Simulation summary

CdCl2-type CoCl2 (space group R-3m) / AM05 (remark: it relaxed far from the starting structure) / cell volume (hexagonal axes): 289.2 Å³ / number of atoms in the cell: 9
Sr2CuSi2O7 (space group P-421m) / DFT-r2SCAN / unit cell volume (Z = 2): 333.4 Å³
CsLiSnBr2Cl4 (space group C2) / DFT-r2SCAN / unit cell volume (Z = 2): 610.4 Å³
Hf3ZrSe8 (space group P2/m) / rev-vdW-DF2 / unit cell volume: 304.3 Å³ / number of formula units Z: 1
Ti3ZnGa2Al4 (space group Cmmm) / DFT-r2SCAN / unit cell volume: 306.4 Å³ / number of atoms in the cell: 20
Sb2Te5 (space group C2/m) / r²SCAN+rVV10 / cell volume V (14 atoms): 548.4 Å³
Na2CaTa2O7 (space group I4/mmm) / DFT-r2SCAN / cell volume: 314.4 Å³ / number of atoms in the cell: 24
Zr4TaAl (space group Amm2) / r²SCAN+rVV10 / volume of the conventional unit cell (Z = 2): 248.3 Å³
Sr2NiZn6 (space group P-3m1) / DFT-r2SCAN / unit cell volume (9 atoms): 176.5 Å³ / volume per atom: 19.61 Å³
Lu2O2Te (space group P-3m1) / DFT-r2SCAN / unit cell volume (5 atoms): 89.15 Å³
ScInSe2 (space group R-3m) / r²SCAN+rVV10 / cell volume (hexagonal axes, Z = 3): 300.1 Å³ / volume per atom: 25.01 Å³
MgBr2 (space group Fm-3m) / DFT-r2SCAN / cell volume: 313.3 Å³ / number of formula units Z: 4
Cu4Mg8Al3SiSe16 (space group P1) / r²SCANh / volume of the conventional unit cell (Z = 2): 1534 Å³ / volume per atom: 23.97 Å³
Ga2Al2NAs3 (space group P3m1) / GFN1-xTB (tight binding) / cell volume (Z = 1): 161.1 Å³
Zr2Au3 (space group P4/nmm) / DFT-r2SCAN / conventional cell volume (Z = 2): 192.2 Å³
U3TiSb5 (space group P63/mcm) / DFT-PBE / volume of the unit cell (Z = 2): 444.4 Å³ / volume per atom: 24.69 Å³
Ba3MoB2O9 (space group Cm) / DFT-r2SCAN / unit cell volume (30 atoms): 426.0 Å³
ordered Ba0.5Sr0.5TiO3 (space group Fm-3m) / SCAN / cell volume (40 atoms): 491.2 Å³
Co2Nb4O13 (space group C2/m) / r²SCAN+U / unit cell volume (Z = 2): 478.4 Å³ / volume per atom: 12.59 Å³
BaInSiH (space group P3m1) / SCAN / cell volume V: 93.48 Å³ / number of formula units Z: 1 / volume per atom: 23.37 Å³
Pt2Sn (space group I4/mmm) / DFT-PBEsol / cell volume V: 114.1 Å³ / number of formula units Z: 2 / volume per atom: 19.02 Å³
PbSn2Be2Te5 (space group I4mm) / DFT-PBEsol / cell volume (20 atoms): 548.9 Å³
Mg2PtCu (space group Fm-3m) / r²SCAN+rVV10 / unit cell volume: 242.4 Å³ / number of atoms in the cell: 16
Hf2TiGeO8 (space group P2) / PBE+U / volume of the conventional unit cell (Z = 1): 153.9 Å³